First-principles data

r2SCAN+rVV10 predicts that AgYCl6 (C2) has a magnetic moment per formula unit of 0.00 μB.

DFT-r2SCAN gives Hf3Rh3Ge2Si (P-62m) a magnetic moment per formula unit of 0.00 μB.

DFT-r2SCAN predicts that Y3AgC (Pnma) has a magnetic moment per formula unit of 1.01 μB.

DFT-r2SCAN predicts that Eu3CuBe2Ge3 (P-6m2) has a magnetic moment per formula unit of 20.68 μB.

DFT-PBEsol predicts that SmMnGe (P4/nmm) (remark: another spin order may be lower) has a magnetic moment per formula unit of 8.18 μB.

DFT-r2SCAN predicts that Au5ZnGa (Cm) has a magnetic moment per formula unit of 0.00 μB.

DFT-r2SCAN predicts that ZnGe2P2 (I41/amd) has a magnetic moment per formula unit of 0.00 μB.

DFT-PBEsol gives Co3Al3Si (R-3m) a magnetic moment per formula unit of 0.73 μB.

DFT-r2SCAN predicts that Ac2CoO4 (I4/mmm) has a magnetic moment per formula unit of 0.00 μB.

DFT-r2SCAN predicts that IrCuBe2 (Fm-3m) has a magnetic moment per formula unit of 0.00 μB.

DFT-r2SCAN gives Mg3MoN4 (P63mc) a magnetic moment per formula unit of 0.00 μB.

DFT-PBE predicts that Mn4B3 (C2/c) has a magnetic moment per formula unit of 0.67 μB.

rev-vdW-DF2 predicts that Pd2SiSe4 (I422) has a magnetic moment per formula unit of 0.00 μB.

DFT-r2SCAN gives LuNi3Cu2 (R3m) a magnetic moment per formula unit of 0.00 μB.

DFT-r2SCAN gives Rh2CCl2 (P-3m1) (remark: the magnetic order is undecided) a magnetic moment per formula unit of 1.06 μB.

DFT-r2SCAN predicts that NaAg7(P2O7)4 (C2) has a magnetic moment per formula unit of 0.00 μB.

WC gives fct FePt a magnetic moment per formula unit of 3.20 μB.

DFT-r2SCAN predicts that La4CuIn3 (P4/mmm) has a magnetic moment per formula unit of 0.20 μB.

DFT-r2SCAN predicts that Al4SiC4 (Pnma) has a magnetic moment per formula unit of 0.00 μB.

DFT-PBEsol predicts that USiSe (I4/mmm) has a magnetic moment per formula unit of 1.54 μB.

DFT-r2SCAN gives Co3Pt3Fe2 (R3m) (remark: another spin order may be lower) a magnetic moment per formula unit of 12.62 μB.

HSE06+D3 predicts that zincblende AlAs has a magnetic moment per formula unit of 0.00 μB.

DFT-r2SCAN gives half-Heusler TbNiSb (remark: 4f moments left out) a magnetic moment per formula unit of 0.00 μB.

TM gives MoMnRuZn (F-43m) (remark: another spin order may be lower) a magnetic moment per formula unit of 0.93 μB.